Calculated properties

TM predicts that VFeRhPt (space group Pmmm) (remark: doubtful) has a total moment μ_tot of 1.74 μB per formula unit.
LDA+U predicts that orthorhombic manganese tin oxide MnSnO₄ (space group Cmmm) (remark: other calculations of this phase find no net moment) has a total moment μ_tot of 3.0 μB per formula unit.
r2SCAN+rVV10 predicts that monoclinic Tl₂ReCl₄F₂ (space group C2/m) has a total moment μ_tot of 0.00 μB per formula unit.
r2SCAN gives TiTa2AgZnSn2Ge (space group P4/m) a total moment μ_tot of 0.00 μB per formula unit.
PBEsol predicts that tetragonal cesium rubidium cobalt oxide CsRb₂CoO₄ (space group I4̄m2) (remark: another spin order may be lower) has a total moment μ_tot of 4.0 μB per formula unit.
PBEsol gives Fe2Co3PtNi2 (space group Fmm2) (remark: another spin order may be lower) a total moment μ_tot of 11.50 μB per formula unit.
B3LYP gives rhombohedral francium iron fluoride FrFeF₆ (space group R3̄m) (remark: other calculations of this phase find no net moment) a total moment μ_tot of 3.00 μB per formula unit.
PBE predicts that cubic Pt-Sn compound Pt₁₃Sn₃ (space group Im3̄m) has a total moment μ_tot of 0.00 μB per formula unit.
r2SCAN+rVV10 predicts that monoclinic Zn₂GaTe₂Cl₃ (space group Cm) has a total moment μ_tot of 0.00 μB per formula unit.
r2SCAN gives tetragonal lithium silver fluoride Li₂AgF₆ (space group P4₂/mnm) a total moment μ_tot of 0.00 μB per formula unit.
PBEsol predicts that triclinic Mn-Fe-Ni-Pt compound Mn₃Fe₆Ni₄Pt₂ (space group P1̄) (remark: doubtful; another spin order may be lower) has a total moment μ_tot of 9.80 μB per formula unit.
r2SCAN predicts that cubic europium(II) oxide (space group Fm3̄m) has a total moment μ_tot of 6.97 μB per formula unit.
r2SCAN+SOC predicts that rhombohedral barium iridium chloride BaIrCl₆ (space group R3̄m) (remark: another spin order may be lower) has a total moment μ_tot of 0.70 μB per formula unit.
r2SCAN gives Lu2Cu7 (space group C2/m) a total moment μ_tot of 0.00 μB per formula unit.
r2SCAN gives KMnB3O6 (space group P-1) a total moment μ_tot of 0.00 μB per formula unit.
PBE predicts that tetragonal rubidium mercury oxide Rb₂HgO₂ (space group I4/mmm) has a total moment μ_tot of 0.00 μB per formula unit.